Calculated properties

r2SCAN run on L21 Co₂TiSi finished: cell volume V = 186.2 Å³, number of formula units Z = 4
PBEsol run on Mg2STe in P3m1 finished: unit cell volume = 109.9 Å³, number of formula units Z = 1, volume per atom = 27.48 Å³
r2SCAN run on K2UTcO6 in Fm-3m finished: cell volume = 549.6 Å³, number of atoms in the cell = 40, volume per atom = 13.74 Å³
LDA run on TaMo₂ in Fmmm, orthorhombic finished: cell volume (Z = 4) = 187.9 Å³
r2SCAN+rVV10 run on ThOF2 in P63/mmc finished: cell volume V (8 atoms) = 103.0 Å³
HSE06 run on Sr₂La₂CoTe₂O₁₂ in R3̄, rhombohedral (remark: doubtful: two programs disagree under PBEsol) finished: unit-cell volume (hexagonal axes, Z = 3) = 748.3 Å³, volume per atom = 13.13 Å³
r2SCAN run on TlBiSi₂O₆ in P1̄, triclinic finished: unit-cell volume (20 atoms) = 315.0 Å³
PBEsol run on AgCuF₆ in P312, trigonal finished: cell volume = 96.08 Å³, number of atoms in the cell = 8
r2SCAN run on W₃Sn₂ in Pmma, orthorhombic finished: cell volume V = 1866 Å³, number of atoms in the cell = 80
r2SCAN run on Ge₂Sc₂S₂Te₃ in Cm, monoclinic finished: cell volume V = 474.4 Å³, number of atoms in the cell = 18, volume per atom = 26.36 Å³
PBEsol run on rock-salt TaC finished: unit-cell volume = 87.73 Å³, number of formula units Z = 4
r2SCAN+U run on CrF₂ in P2₁/c, monoclinic finished: cell volume = 178.1 Å³, number of atoms in the cell = 12, volume per atom = 14.84 Å³
rev-vdW-DF2 run on V₂Se₅ in Pmmn, orthorhombic finished: volume of the unit cell = 399.5 Å³, number of formula units Z = 2, volume per atom = 28.54 Å³
r2SCAN run on Pr₆O₈(O₂) in P1, triclinic finished: volume of the conventional unit cell = 251.7 Å³, number of formula units Z = 1
r2SCAN+rVV10 run on ordered CdTe₀.₅Se₀.₂₅S₀.₂₅ in I4̄, tetragonal finished: volume of the conventional unit cell = 486.1 Å³, number of atoms in the cell = 16
r2SCAN run on Dy₂Te₄SO₁₄ in P1̄, triclinic finished: unit-cell volume (Z = 2) = 604.8 Å³
r2SCAN+rVV10 run on CuGaTe₂ in P4̄2c, tetragonal finished: cell volume V = 430.4 Å³, number of atoms in the cell = 16
r2SCAN+rVV10 run on RbMgSbS3 in P21/m finished: unit cell volume (12 atoms) = 351.8 Å³
PET-MAD-S 1.6 (machine-learned potential) run on ordered In₀.₅GaAl₀.₅NSb in Pm, monoclinic finished: cell volume V (8 atoms) = 158.4 Å³
r2SCAN+rVV10 run on H5IO6 in P21/c finished: conventional cell volume (Z = 4) = 427.7 Å³
PET-OMAD-S (machine-learned potential) run on LiBeP in R3̄m, rhombohedral finished: cell volume V (hexagonal axes, Z = 6) = 236.3 Å³
optPBE-vdW run on ordered KLiTe₀.₅Se₀.₅ in Pmc2₁, orthorhombic finished: unit cell volume (12 atoms) = 322.4 Å³
r2SCAN run on SrW₅Ge₃ in C2/c, monoclinic finished: unit cell volume = 2866 Å³, number of atoms in the cell = 144
r2SCAN+rVV10 run on Ba₆IrP in P3̄1m, trigonal finished: unit-cell volume (Z = 1) = 421.7 Å³, volume per atom = 52.71 Å³
LDA run on ZnHgTi₂O₆ in R3, rhombohedral finished: unit cell volume (hexagonal axes) = 323.5 Å³, number of formula units Z = 3, volume per atom = 10.78 Å³
SOGGA11 run on Fe₆InPb₅ in Imm2, orthorhombic finished: volume of the unit cell = 485.3 Å³, number of formula units Z = 2
EAM (force field) run on Co₃Pd₄ in C2/m, monoclinic finished: cell volume = 187.5 Å³, number of atoms in the cell = 14, volume per atom = 13.39 Å³
r2SCAN run on CaLaRu₂Ge₂ in Pmma, orthorhombic finished: unit cell volume = 257.6 Å³, number of formula units Z = 2, volume per atom = 21.47 Å³
PBE+D3(BJ) run on ScB₇N₈ in Cm, monoclinic finished: conventional cell volume = 301.1 Å³, number of formula units Z = 2, volume per atom = 9.409 Å³
r2SCAN run on BaPd₂Al₅ in Immm, orthorhombic finished: unit cell volume = 317.6 Å³, number of formula units Z = 2
HSE06 run on ScAuAl in P6̄2c, hexagonal finished: volume of the unit cell = 332.7 Å³, number of formula units Z = 6
r2SCAN run on Pd₂PtGa₆ in P3̄m1, trigonal finished: unit cell volume (Z = 1) = 156.0 Å³